Calculated properties

When monoclinic IrSBr5 (space group C2) is calculated with r2SCAN+rVV10, the total spin moment per formula unit is 0.00 μB.
We ran r2SCAN+rVV10 on mohite (Cu2SnS3) and found that its total spin moment per formula unit is 0.00 μB.
When cubic cesium calcium plutonium chloride (Cs4Ca3PuCl12) (space group Im-3m) is calculated with r2SCAN+U, the total spin moment per formula unit is 6.0 μB.
We ran r2SCAN+rVV10 on tetragonal potassium palladium fluoride (K2PdF4) (space group I4/mmm) and found that its total spin moment per formula unit is 0.00 μB.
When Ag5Fe3F14 (space group R-3m) is calculated with HSE06 (remark: the magnetic order is undecided), the total spin moment per formula unit is 0.00 μB.
When rhombohedral magnesium molybdenum fluoride (MgMoF6) (space group R-3) is calculated with r2SCAN+U, the total spin moment per formula unit is 2.0 μB.
We ran r2SCAN on hexagonal aluminum rhodium oxide (AlRhO2) (space group P6_3/mmc) and found that its total spin moment per formula unit is 0.35 μB.
We ran r2SCAN on tetragonal strontium tin selenide (Sr2SnSe4) (space group I4_1/a) and found that its total spin moment per formula unit is 0.00 μB.
When orthorhombic gadolinium zirconium oxide (Gd2ZrO5) (space group Cmcm) is calculated with HSEsol (remark: other calculations of this phase find no net moment), the total spin moment per formula unit is 14.0 μB.
When rhombohedral lithium lanthanum nickel oxide (LiLa2NiO6) (space group R-3) is calculated with r2SCAN+U, the total spin moment per formula unit is 1.0 μB.
We ran r2SCAN on orthorhombic ScBC2 (space group Amm2) and found that its total spin moment per formula unit is 0.00 μB.
We ran r2SCANh on orthorhombic GeOS (space group I2_12_12_1) and found that its total spin moment per formula unit is 0.00 μB.
We ran PBE on orthorhombic potassium yttrium chromium oxide (KYCrO3) (space group Imm2) (remark: not the ground state) and found that its total spin moment per formula unit is 3.16 μB.
When tetragonal manganese zinc cobalt selenide (MnZn2CoSe4) (space group P-42m) is calculated with PBEsol (remark: doubtful; another spin order may be lower), the total spin moment per formula unit is 2.0 μB.
We ran PBE on tetragonal lanthanum rhodium germanide (LaRhGe) (space group P4/nmm) and found that its total spin moment per formula unit is 0.00 μB.
When orthorhombic intermetallic ScFeCo (space group Imma) is calculated with PBE, the total spin moment per formula unit is 2.72 μB.
We ran r2SCAN on orthorhombic W2O3(PO4)2 (space group Pnma) and found that its total spin moment per formula unit is 0.00 μB.
When orthorhombic molybdenum cobalt arsenide (Mo2CoAs3) (space group Pnma) is calculated with r2SCAN+rVV10, the total spin moment per formula unit is 0.00 μB.
When tetragonal indium selenide (In8Se) (space group I4/mmm) is calculated with HSE06+D3, the total spin moment per formula unit is 0.00 μB.
When hexagonal intermetallic Y3Pt2In3 (space group P-62m) is calculated with r2SCAN, the total spin moment per formula unit is 0.00 μB.
When monoclinic sodium chromium cobalt oxide (Na3CrCo2O6) (space group C2/m) is calculated with r2SCAN (remark: another spin order may be lower), the total spin moment per formula unit is 3.0 μB.
We ran vdW-DF-cx on trigonal Ta2CSe2 (space group P-3m1) and found that its total spin moment per formula unit is 0.00 μB.
We ran PBEsol on cubic intermetallic Fe5Co3 (space group Im-3m) and found that its total spin moment per formula unit is 18.25 μB.
We ran optB86b-vdW on monoclinic BiSbBr4Cl2 (space group C2) and found that its total spin moment per formula unit is 0.00 μB.
We ran WC on cubic intermetallic CoFe (space group Pm-3m) and found that its total spin moment per formula unit is 4.44 μB.
We ran r2SCAN on InGaN2 (space group P-4m2) and found that its total spin moment per formula unit is 0.00 μB.
When rhombohedral calcium lanthanum telluride (Ca3La2Te6) (space group R-3m) is calculated with r2SCAN+rVV10, the total spin moment per formula unit is 0.00 μB.
When tetragonal sodium lithium antimonide (NaLi5Sb2) (space group P-4m2) is calculated with r2SCAN, the total spin moment per formula unit is 0.00 μB.
When cubic calcium lead oxide (Ca2PbO4) (space group Fd-3m) is calculated with r2SCAN, the total spin moment per formula unit is 0.00 μB.
We ran r2SCAN on cubic intermetallic W3Al (space group Fm-3m) and found that its total spin moment per formula unit is 0.00 μB.
We ran PBEsol on orthorhombic intermetallic CoIn2Cu2 (space group Fmmm) (remark: another spin order may be lower) and found that its total spin moment per formula unit is 1.28 μB.
When rhombohedral FeNiC2O6 (space group R-3) is calculated with PBEsol (remark: another spin order may be lower), the total spin moment per formula unit is 6.0 μB.